Within r2SCAN+U+rVV10, BrCl₄K₂Ni (space group P4/mmm) is found to have a unit cell volume (8 atoms) of 222.2 Å³. Ga2O3 (space group R-3) was studied in r2SCAN-L, where its volume of the unit cell (hexagonal axes, Z = 6) equals 307.3 Å³. HfO₆Si₂ (space group C222) was studied in r2SCAN meta-GGA, where its unit cell volume equals 303.1 Å³ and its number of formula units Z equals 2. Within r2SCAN+SOC, Mg2Ru2P (space group P4/mbm) is found to have a volume of the unit cell of 156.5 Å³ and a number of atoms in the cell of 10. S₅Te₃W₄ (space group Cm) was studied in PBE+D3(BJ), where its unit-cell volume equals 481.7 Å³ and its number of formula units Z equals 2. AlBSb₂ (space group P3m1) was studied in PET-OMAD-S (machine-learned potential), where its volume of the conventional unit cell (4 atoms) equals 92.35 Å³. Nb3Ni2Si (space group Fd-3m) was studied in GGA-PBE, where its volume of the conventional unit cell equals 1413 Å³ and its number of formula units Z equals 16. O₃SrZn₂ (space group Immm) was studied in HSE06 hybrid DFT, where its volume of the conventional unit cell (12 atoms) equals 149.4 Å³ and its volume per atom equals 12.45 Å³. Within DFT-LDA, ordered InTe₀.₅S₀.₅ (space group Fmmm) is found to have a volume of the conventional unit cell (32 atoms) of 850.4 Å³. Within GGA-PBEsol, BaIrO₄PtS₂ (space group C2) (remark: doubtful) is found to have a unit cell volume of 311.6 Å³ and a number of formula units Z of 2. Within GGA-PBEsol, alpha-titanium (space group P6₃/mmc) is found to have a unit cell volume of 33.45 Å³ and a number of atoms in the cell of 2. Within MACE-MPA-0 (machine-learned potential), GeMg₂O₈Sn₂ (space group C2/m) is found to have a volume of the unit cell of 316.7 Å³ and a number of formula units Z of 2. Hg₂PmTe (space group Cmcm) was studied in r2SCAN+rVV10, where its unit cell volume (Z = 4) equals 430.9 Å³. Within PET-OMat-S (machine-learned potential), Mg₃Pd₂Sr (space group P6/mmm) is found to have a unit cell volume (6 atoms) of 134.7 Å³. ZnZrRuRh (space group F-43m) was studied in GGA-PBEsol, where its unit cell volume equals 240.3 Å³ and its number of formula units Z equals 4. Within r2SCAN+rVV10, As2S3 (space group Pna21) is found to have a unit-cell volume of 499.6 Å³ and a number of atoms in the cell of 20. Within SevenNet-l3i5 (machine-learned potential), SnGeO4 (space group C2) is found to have a cell volume V of 472.1 Å³, a number of formula units Z of 4 and a volume per atom of 19.67 Å³. GaAl3As3Bi (space group R3m) was studied in r2SCAN meta-GGA, where its conventional cell volume (hexagonal axes, Z = 3) equals 599.0 Å³. Sr2TeBr2 (space group R-3m) was studied in rVV10, where its volume of the conventional unit cell (hexagonal axes) equals 554.2 Å³ and its number of atoms in the cell equals 15. Within r2SCAN meta-GGA, K₂LiNa₂O₆Re (space group C2/m) is found to have a unit cell volume of 317.8 Å³ and a number of formula units Z of 2. Within r2SCAN meta-GGA, FrO₆TaU (space group P4₁) is found to have a unit-cell volume (Z = 4) of 636.1 Å³ and a volume per atom of 17.67 Å³. Within GGA-PBEsol, CdGaPSe (space group R3m) is found to have a unit cell volume (hexagonal axes) of 283.6 Å³, a number of atoms in the cell of 12 and a volume per atom of 23.63 Å³. AgAsCsRh (space group P4/nmm) was studied in r2SCAN meta-GGA, where its unit cell volume equals 217.0 Å³ and its number of atoms in the cell equals 8. Within GGA-PBEsol, Mg2PbS3 (space group P-3m1) is found to have a unit cell volume of 120.4 Å³ and a number of formula units Z of 1.